Calculated properties

[DFT (r2SCAN)] SnBi₂S₄ (space group Pnma): cell volume (28 atoms) = 745.4 Å³
[DFT (r2SCAN)] IrSr (space group Cmcm): cell volume V = 223.4 Å³, number of atoms in the cell = 8
[DFT (r2SCAN)] RuCu₂O₄ (space group P4₁): volume of the conventional unit cell (Z = 4) = 300.7 Å³, volume per atom = 10.74 Å³
[r2SCAN-L] Au₂Ag₃Ca (space group Imm2): cell volume (Z = 2) = 243.4 Å³, volume per atom = 20.29 Å³
[DFT (r2SCAN)] KMoSbO6 (space group Ima2): unit cell volume = 558.7 Å³, number of formula units Z = 4, volume per atom = 15.52 Å³
[DFT (LDA)] TiNbGaC (space group P-3m1): conventional cell volume = 107.5 Å³, number of atoms in the cell = 8, volume per atom = 13.43 Å³
[rSCAN] CaMg₂BN₃ (space group P6₃/mmc): unit cell volume (Z = 2) = 200.0 Å³
[DFT (r2SCAN)] NiPd7 (space group Fm-3m): volume of the conventional unit cell (32 atoms) = 465.0 Å³
[hybrid DFT (HSE06)] HfTe3O8 (space group Ia-3): cell volume (96 atoms) = 1500 Å³
[r2SCAN+U+rVV10] PdFe₂Cl₈ (space group C2/m): unit cell volume = 574.4 Å³, number of atoms in the cell = 22
[r2SCAN+rVV10] Ga₃Ir₄Cs (space group P4/mmm): cell volume V (Z = 1) = 171.2 Å³
[DFT (r2SCAN)] TiSiO₄ (space group P321): cell volume V = 221.5 Å³, number of atoms in the cell = 12
[r2SCAN+rVV10] B2 PdAl (space group Pm-3m): conventional cell volume (Z = 1) = 28.20 Å³, volume per atom = 14.10 Å³
[PET-MAD-S 1.6 (machine-learned potential)] SrSnSe2 (space group P4/mmm): unit cell volume (4 atoms) = 116.5 Å³, volume per atom = 29.12 Å³
[r2SCAN+U] HfThCu₇Ba₁₆Te₇O₄₈ (space group Amm2): cell volume V (160 atoms) = 2246 Å³
[vdW-DF-cx] ErTeI (space group Pmmn): unit cell volume (Z = 2) = 217.4 Å³, volume per atom = 36.24 Å³
[optB88-vdW] L12 PtFe₃: unit cell volume = 51.96 Å³, number of atoms in the cell = 4, volume per atom = 12.99 Å³
[DFT (r2SCAN)] ZnCd₄S₅ (space group R3m): conventional cell volume (hexagonal axes, 30 atoms) = 727.1 Å³
[HSE12] Ni₂Pd₂Ru₄Si₅Ge₃ (space group Cm): volume of the unit cell (32 atoms) = 437.8 Å³
[hybrid DFT (HSE06)] SnGe₆Si (space group P3m1): cell volume V = 191.6 Å³, number of formula units Z = 1, volume per atom = 23.94 Å³
[DFT (r2SCAN)] Mg2Ni10As3P (space group C2): unit-cell volume (32 atoms) = 412.6 Å³
[DFT (r2SCAN)] Nb₃Sr₂KO₉ (space group P3̄m1): cell volume V = 195.3 Å³, number of atoms in the cell = 15
[DFT (r2SCAN)] CeSrRb₂O₄ (space group P2/m): unit cell volume (8 atoms) = 150.2 Å³
[r2SCAN+U] ThPb₂O₄ (space group I4/mmm): unit cell volume (14 atoms) = 257.6 Å³, volume per atom = 18.40 Å³
[r2SCAN+rVV10] CdSeS (space group P2₁3): volume of the conventional unit cell = 271.8 Å³, number of atoms in the cell = 12
[MACE-MPA-0 (machine-learned potential)] KLaHf2O6 (space group Fm-3m): cell volume V = 560.7 Å³, number of formula units Z = 4
[DFT (r2SCAN)] Ti3OsIr (space group C2/m): unit cell volume = 299.0 Å³, number of formula units Z = 4, volume per atom = 14.95 Å³
[DFT (LDA)] Pt₂NbSi₃ (space group Pmc2₁): unit cell volume (12 atoms) = 178.9 Å³
[DFT (r2SCAN)] wurtzite MgTe: cell volume = 135.4 Å³, number of formula units Z = 2
[WC] Co₃ScB₂ (space group P6/mmm): cell volume V (6 atoms) = 59.51 Å³, volume per atom = 9.918 Å³
[PET-MAD-S 1.6 (machine-learned potential)] Sr₂BN₂H (space group R3̄m): unit cell volume (hexagonal axes) = 333.0 Å³, number of formula units Z = 3, volume per atom = 18.50 Å³
[MACE-MPA-0 (machine-learned potential)] Rb2PdC2 (space group P-3m1): volume of the unit cell = 128.4 Å³, number of formula units Z = 1